First-principles data

Task: estimate the r2SCAN result for V2TaNbC4 (P4/mmm).
Answer: volume of the unit cell 81.60 Å³ and number of formula units Z 1

Q: What does r2SCAN+U+rVV10 give for Tl2CrSnBr6 (P-1)?
A: The volume of the unit cell is 318.0 Å³ and the number of atoms in the cell is 10.

Q: What does PBE give for Ta5NbN6 (R3)?
A: The volume of the unit cell (hexagonal axes) is 474.0 Å³ and the number of atoms in the cell is 36.

Q: What does r2SCAN give for CaLa2ThN4 (I4/mmm)?
A: The volume of the unit cell is 284.5 Å³, the number of atoms in the cell is 16 and the volume per atom is 17.78 Å³.

Q: What does r2SCAN give for Ba3Bi2TeO9 (P-3c1)?
A: The volume of the unit cell is 495.3 Å³ and the number of formula units Z is 2.

Q: What does r2SCAN give for ScZrIrPt (F-43m)?
A: The volume of the unit cell (Z = 4) is 284.5 Å³.

Q: What does PBEsol give for Na2InBiI6 (R3)?
A: The volume of the unit cell (hexagonal axes) is 1213 Å³ and the number of formula units Z is 3.

Task: estimate the r2SCAN result for LiH (Fm-3m).
Answer: volume of the unit cell (8 atoms) 65.48 Å³

Q: What does r2SCAN give for Zr2Al3 (Fdd2)?
A: The volume of the unit cell (Z = 8) is 744.6 Å³.

Q: What does HSE06 give for InSbO4 (I-4)?
A: The volume of the unit cell (Z = 2) is 283.7 Å³.

Q: What does LDA give for Ca3F2Br4 (I4/mmm)?
A: The volume of the unit cell (Z = 2) is 568.9 Å³ and the volume per atom is 31.61 Å³.

Q: What does r2SCAN+rVV10 give for CuAlBr4 (P-42c)?
A: The volume of the unit cell is 333.6 Å³ and the number of atoms in the cell is 12.